Simulation summary

MACE-MPA-0 (machine-learned potential) gives Al2Nb3HfC2 (P3m1) a unit cell volume (Z = 1) of 122.3 Å³.

r2SCAN gives Zr3Lu4O12 (P-1) a unit cell volume of 243.6 Å³ and a number of formula units Z of 1.